First-principles data

Task: estimate the r2SCAN+rVV10 result for monoclinic Au₂K₃RbAs₂ (space group Pm).
Answer: effective mass of holes at an angle of 5° to [101] 1.7 m_0, b-axis hole mass mh,b 2.9 m_0 and effective mass of holes at an angle of 3° to [10−1] 6.0 m_0

Q: What does DD-RSH-CAM give for N on O's site in BaPdTeO6 (space group P312)?
A: The (+/0) defect level above the top of the valence band is 0.31 eV, the (+/0) defect level below the bottom of the conduction band is 4.62 eV, the (0/-) defect level above the top of the valence band is 3.86 eV and the (0/-) defect level below the bottom of the conduction band is 1.07 eV.